Simulation summary

B1 Co1 Nb1 (space group Pnma) / r²SCAN / N_4d(EF) of Nb in states/(eV·Nb atom): 0.68 / N_3d(EF) of Co in states/(eV·Co atom): 1.05 / N_2p(EF) of B in states/(eV·B atom): 0.20
Co1 Fe2 Pt2 (space group C2/m) / r²SCAN / N_3d(EF) of Fe in states/(eV·Fe atom): 0.63 / N_3d(EF) of Co in states/(eV·Co atom): 0.44 / N_5d(EF) of Pt in states/(eV·Pt atom): 0.25